Calculated properties

Within r2SCAN with the gap of HSE06, with independent particles, trigonal SiSe2 (space group #164) is found to have a highest principal refractive index n_max (1550 nm) of 3.11.

rhombohedral InSe (space group #160) was studied in r2SCAN with the gap of HSE06, with independent particles, where its highest principal refractive index n_max (1550 nm) equals 3.02.